Simulation summary

At the r2SCAN+rVV10 level, CsTaF6 (space group R-3) shows a conventional cell volume (hexagonal axes) of 411.6 Å³ and a number of formula units Z of 3.

According to r2SCAN+rVV10, monoclinic Al8 Fe3 (space group No. 15) has a unit cell volume (Z = 4) of 590.5 Å³ and a volume per atom of 13.42 Å³.

At the hybrid DFT (HSE06) level, RbSr3Cu11CoO16 (space group Cm) shows a volume of the unit cell of 907.5 Å³, a number of formula units Z of 2 and a volume per atom of 14.18 Å³.

At the DFT-PBEsol level, orthorhombic As3 Co2 Ni3 Pd1 (space group No. 38) shows a cell volume V (18 atoms) of 220.6 Å³.

At the r2SCAN+U+rVV10 level, monoclinic Cl3 Cr1 Tl1 (space group No. 15) shows a volume of the conventional unit cell (Z = 4) of 502.4 Å³ and a volume per atom of 25.12 Å³.

According to r2SCAN+rVV10, monoclinic Ag2 Ba2 Hf1 S5 (space group No. 12) has a cell volume V (20 atoms) of 470.9 Å³.

At the DFT (r2SCAN) level, Sr2AuZn3 (space group Fmmm) shows a unit-cell volume of 1202 Å³, a number of atoms in the cell of 48 and a volume per atom of 25.05 Å³.

According to DFT (r2SCAN), tetragonal Al2 Rh1 Ru2 Ta1 (space group No. 99) has a unit cell volume of 85.64 Å³ and a number of formula units Z of 1.